Calculated properties

| Compound | Space group | Theory | Remark | Lattice thermal conductivity κL along c at 300 K [W m⁻¹ K⁻¹] |
|---|---|---|---|---|
| ordered Ge₀.₂Si₀.₈C | I4̄ | r2SCAN | doubtful | 155.6 |
| ordered Cd₀.₂Zn₀.₈S₀.₂Se₀.₈ | R3m | r2SCAN | doubtful: two programs disagree under PBEsol | 4.559 |